Cu3Au-type PdAu3 / PBE / unit cell volume 68.92 Å³ / number of formula units Z 1
Li2NbAsO6 (R3) / PBE / unit cell volume (hexagonal axes) 325.3 Å³ / number of atoms in the cell 30
Hf2Zr4Ni3Ru3 (I4/mmm) / PBEsol / unit cell volume 392.9 Å³ / number of atoms in the cell 24
MnFePt6Ni (Fmm2) / r2SCAN / unit cell volume 517.3 Å³ / number of atoms in the cell 36 / volume per atom 14.37 Å³
Pb3C2Ge (P63mc) / rev-vdW-DF2 / unit cell volume 277.9 Å³ / number of formula units Z 2 / volume per atom 23.16 Å³
Na3AsS4 (I-43m) / HSE06 / unit cell volume (16 atoms) 354.4 Å³ / volume per atom 22.15 Å³
ZrNiSi2 (P4mm) / r2SCAN+rVV10 / unit cell volume 59.61 Å³ / number of formula units Z 1
AlB2-type MgB2 (P6/mmm) / HSE06 / unit cell volume 28.59 Å³ / number of atoms in the cell 3
Ti6Sn2ON (C2/m) / r2SCAN / unit cell volume (Z = 2) 295.0 Å³
Mo7C2 (Cmcm) / r2SCAN / unit cell volume 487.4 Å³ / number of formula units Z 4 / volume per atom 13.54 Å³
FePbGeTaO6 (F-43m) / BLYP (remark: doubtful) / unit cell volume 530.9 Å³ / number of atoms in the cell 40 / volume per atom 13.27 Å³
FeCoPI (Pmm2) / r2SCAN+rVV10 / unit cell volume 74.26 Å³ / number of formula units Z 1
Zr4SeS3 (I4mm) / PBEsol / unit cell volume 286.9 Å³ / number of formula units Z 2
Co7Ni3 (C2/m) / PBEsol / unit cell volume 207.5 Å³ / number of atoms in the cell 20
IrSn (P213) / PBEsol / unit cell volume (Z = 4) 137.6 Å³ / volume per atom 17.20 Å³
TiHf5NiPt (Pmm2) / HSE06 / unit cell volume (Z = 1) 149.8 Å³ / volume per atom 18.73 Å³